the a-Ta₀.₆La₀.₄O₁.₈N₀.₂/Si insulator-semiconductor interface was studied in r²SCAN with hybrid band edges (remark: a learned potential made the glass; this method failed its lab check), where its conduction band offset (CBO, Ta₀.₆La₀.₄O₁.₈N₀.₂ relative to Si) equals 1.221 eV and its valence band offset (VBO, hole barrier) equals 2.673 eV.